Simulation summary

| Formula | Symmetry | System | Theory | Remark | Energy of formation [eV per atom] | measured |
|---|---|---|---|---|---|---|
| MoNi3 | P4/mmm, No. 123 | - | MACE-MPA-0 (machine-learned potential) | - | 0.01 | - |
| manganic sulfate (Mn2(SO4)3) | R-3, No. 148 | - | r2SCAN+U | - | -1.66 | Mn2(SO4)3 (phase not stated): formation enthalpy = -666.9 kcal/mol (298 K) |
| Sr2GeSe2S2 | Ama2, No. 40 | - | r²SCAN | - | -1.59 | - |
| PdPtAu4 | Amm2 | - | r²SCAN | - | -0.01 | - |
| MoPt2Ag | P4/mmm | - | r²SCAN | - | -0.24 | - |
| Sc2CrRu5B2 | P4/mbm | - | r²SCAN | - | -0.50 | - |
| Gd2SnAt2 | P-3m1, No. 164 | - | r2SCAN+rVV10 | - | -1.13 | - |
| La4Ce3YN8 | R-3m | - | r²SCAN | - | -1.64 | - |
| Zn4SSeTe2 | Cm, No. 8 | - | PET-OMat-S (machine-learned potential) | - | -0.57 | - |
| Tl2HgGeSe4 | I-42m, No. 121 | - | r2SCAN+rVV10 | - | -0.40 | - |
| KSrTiOsO6 | F-43m, No. 216 | - | r2SCAN+U | - | -2.50 | - |
| Rh4ZnSi2 | P4/mmm | - | r²SCAN | - | -0.76 | - |
| Mg4SnSiO8 | F-43m | - | LDA | doubtful: it includes the strain energy of another functional's geometry | -2.82 | - |
| Ag2BeGeSe4 | I-4, No. 82 | - | r²SCAN | - | -0.41 | - |
| YRh2Ga2 | P4/nmm, No. 129 | - | BEEF-vdW | doubtful: it includes the strain energy of another functional's geometry | -0.77 | - |
| Sr2Au3Bi | Fmmm, No. 69 | - | r²SCAN | - | -0.79 | - |
| TiNbCo2Cu | Ama2, No. 40 | - | MACE-MPA-0 (machine-learned potential) | - | -0.16 | - |
| calcium bromide fluoride (CaBrF) | R-3m, No. 166 | - | r2SCAN+rVV10 | - | -3.25 | - |
| Ba9SrTi10O30 | P4, No. 75 | - | LDA | - | -3.51 | - |
| LiCu2PSe4 | I-42m | - | r²SCAN | - | -0.44 | - |
| RhPt2Zn | Cmmm | - | r²SCAN | - | -0.34 | - |
| AlAsS3 | C2/m | - | r2SCAN+rVV10 | - | -0.67 | - |
| Hf3Ti3Ni4Zn2 | I4mm, No. 107 | ordered, space group I4mm, 44% unlike pairs | r²SCAN | - | -0.29 | - |
| Mg5Rh2Au | Pbam | - | r²SCAN | - | -0.42 | - |